Computed values

* C3H4N8O4 in P-1, triclinic: r2SCAN+rVV10 shifted to the HSE06 gap n(0) 1.73, optical permittivity ε_opt 2.99, refractive index at 589 nm 1.76, long-wavelength Δn 0.244, birefringence value (Δn) at λ = 589 nm 0.267, Abbe number 30
* SnKP in P63mc, hexagonal: r2SCAN+rVV10 shifted to the HSE06 gap n(0) 2.86, optical permittivity ε_opt 8.17, refractive index at 589 nm 3.42, long-wavelength Δn 0.356, birefringence value (Δn) at λ = 589 nm 0.476, energy at which direct absorption first reaches 1 per micrometre 1.87 eV
* LaCoO3 in C2/c: r2SCAN+U shifted to the HSE06 gap n(0) 2.28, optical permittivity ε_opt 5.21, refractive index at 589 nm 2.36, long-wavelength Δn 0.117, birefringence value (Δn) at λ = 589 nm 0.132, Abbe number 22
* ZnCu2O4 in Fd-3m, cubic: r2SCAN shifted to the HSE06 gap n(0) 2.67, optical permittivity ε_opt 7.12, refractive index at 589 nm 3.18, energy at which direct absorption first reaches 1 per micrometre 2.40 eV, calculated absorption edge offset above Eg 0.79 eV, energy at which direct absorption first reaches 10 per micrometre 2.52 eV